DFT results

Ni14RhGa (space group Amm2) by r2SCAN meta-GGA -> E above hull 53 meV atom⁻¹, energy of cohesion 4.63 eV atom⁻¹, DOS at the Fermi level 1.13 per eV per atom, bare linear specific-heat coefficient γb 42.7 mJ/(mol K²), theoretical density 9.43 g/cc
monoclinic CoFe2Se4 (010) (space group C2/m), 6.9 Å film by PBEsol+DMFT -> Sommerfeld parameter γ 48.720 mJ/(mol K²)
non-crystalline hafnium aluminum oxide (Al/(Hf+Al) = 0.48) by r²SCAN+rVV10 (remark: a learned potential made the glass) -> S_vib at T = 300 K 2.06 k_B per atom, zero point energy EZP 77.9 meV atom⁻¹
Sc3AlN2 (space group P63/mmc), element: Al by r²SCAN, harmonic, at constant volume -> constant-volume heat capacity at 298 K (r2SCAN, harmonic approximation) 120.6 J/(mol K)
orthorhombic Ba4GaSb (space group Pnma) by r2SCAN meta-GGA -> energy of cohesion 2.99 eV atom⁻¹, DOS at the Fermi level 0.10 per eV per atom, bare linear specific-heat coefficient γb 1.44 mJ/(mol K²), theoretical density 4.83 g/cc, formation energy with SOC -0.730 eV atom⁻¹
monoclinic CuZn2 (space group C2/m) by r2SCAN meta-GGA -> E above hull 28 meV atom⁻¹, energy of cohesion 2.37 eV atom⁻¹, DOS at the Fermi level 0.24 per eV per atom, bare linear specific-heat coefficient γb 1.68 mJ/(mol K²), theoretical density 8.32 g/cc; vs experimental value: CuZn2 (danbaite, cubic): density 7.36 g/cm³ (calculated from cell, X-ray)
hexagonal Nb3Co2Ga3 (space group P-62m) by PBEsol+DMFT -> Sommerfeld parameter γ 29.680 mJ/(mol K²)
Cr4GaGeC2 (space group P-6m2), double counting: fixed, bands: pbesol, kelvin: 600 by PBEsol+DMFT at 600 K with a fixed double counting -> relative DMFT spectral weight of the magnetic ions at the poorer gap edge (taken as 0 for no gap or a gap set by a wide band) 0.00 %, electronic heat capacity coefficient by DMFT 32 mJ/(mol K²)